Compound & Symmetry & Case & Functional & Remark & Result \\
\hline
rhombohedral Ag$_{12}$Ga$_6$Sn & R$\bar{3}$, #148 & - & DFT (r2SCAN) & - & PDOS(E$_F$) of silver 4d orbitals per eV per atom of Ag 0.054; PDOS(E$_F$) of gallium 4s orbitals per eV per atom of Ga 0.10; PDOS(E$_F$) of gallium 4p orbitals per eV per atom of Ga 0.38; PDOS(E$_F$) of tin 5s orbitals per eV per atom of Sn 0.11; PDOS(E$_F$) of tin 5p orbitals per eV per atom of Sn 0.49 \\
tetragonal In$_2$GeSe & I$\bar{4}$2d, #122 & (1 0 2) slab & r2SCAN+rVV10 & - & γ$_{surf}$ 0.6 J/m^2 \\
CdHgS2 & R3m & - & DFT (r2SCAN) & - & frequency of the lowest Γ-point optical mode (negative values denote imaginary frequencies) 20.32 cm⁻¹ \\
orthorhombic Zr$_3$CoSi$_3$ & Pnma, #62 & - & DFT (r2SCAN) & - & formation energy -0.9 eV atom⁻¹ \\
monoclinic RbAm(NH$_2$)$_3$ & C2/c, #15 & - & DFT (r2SCAN) & - & electronic density of states at the Fermi level N(E$_F$) 0.090 per eV per atom \\
rhombohedral K$_2$NaVI$_6$ & R$\bar{3}$, #148 & - & hybrid DFT (HSE06) & - & largest sphere-integrated V moment magnitude 1.98 Bohr magnetons \\
hexagonal Sr$_2$Ca$_7$ & P$\bar{6}$2m, #189 & - & DFT (r2SCAN) & - & Bader partial charge averaged over Sr sites 0.42 e; Bader partial charge averaged over Ca sites -0.12 e \\
rhombohedral Ga$_7$Bi$_3$As$_2$Sb$_2$ & R3m, #160 & - & PET-MAD-S 1.6 (machine-learned potential) & - & compression modulus 49 GPa \\
Fm-3m Ag(110) on Pbcn CaB2O4(001) & - & - & r2SCAN+rVV10 & - & shortest interatomic distance across the interface 2.45 angstrom; interfacial dipole 1.07 eV \\
SrZnO2 & R-3m & - & DFT (r2SCAN) & - & pressure derivative of the band gap 29.6 meV/GPa; calculated band gap volume deformation potential -1.77 eV; calculated direct band gap deformation potential ∂E$_g$,dir/∂ln V -2.05 eV; bulk modulus 59.7 GPa \\
CuAu-ordered GaSb$_{0.5}$As$_{0.5}$ & - & Sb monovacancy, under the most favorable growth conditions for the defect & r2SCAN+rVV10 with HSE06 band edges & further charges may be stable & formation energy E$_f$ of the defect with charge +3 for a Fermi level at the top of the valence band 2.98 eV; formation energy E$_f$ of the defect with charge +2 for a Fermi level at the top of the valence band 2.71 eV; formation energy E$_f$ of the defect with charge +1 for a Fermi level at the top of the valence band 2.08 eV; formation energy E$_f$ of the defect with charge -1 for a Fermi level at the top of the valence band 2.13 eV; formation energy E$_f$ of the defect with charge -2 for a Fermi level at the top of the valence band 3.46 eV; formation energy E$_f$ of the defect with charge -3 for a Fermi level at the top of the valence band 4.32 eV \\
tetragonal In$_2$BiAs & P$\bar{4}$m2, #115 & - & hybrid DFT (HSE06) & - & calculated electronic band gap 0.0 eV \\
Ba2ScNpO6 & Fm-3m & - & hybrid DFT (HSE06) & - & calculated minimum vertical gap between the valence and conduction bands 2.97 eV \\
orthorhombic CaAu$_2$Ga & Pnma, #62 & - & DFT (r2SCAN) & - & formation energy -0.7 eV atom⁻¹ \\
CuPt-ordered InP$_{0.5}$As$_{0.5}$ & - & - & DFT (r2SCAN) & - & crystal density 5.142 g cm⁻³; avg. NN distance r$_{NN}$ 2.581 angstrom; a-axis lattice constant 4.246 angstrom; cell parameter along the c axis 20.82 angstrom; minimum nearest-neighbour distance for In 2.560 angstrom \\
tetragonal BaY$_2$Bi$_2$O & P4/mmm, #123 & (0 0 1) slab & r2SCAN+rVV10 & - & γ$_{surf}$ 0.6 J/m^2 \\